## Mg14SnSi [P-6m2]
r²SCAN results
electron count per formula unit in the interstitial region: 8.10

## Ba3Sr3Zn4 [Amm2]
r²SCAN results
electron count per formula unit in the interstitial region: 0.37